{"compound": "CaAl2Ge2", "space_group": "P63/mmc", "method": "hybrid DFT (HSE06)", "computed band gap [eV]": 0.00}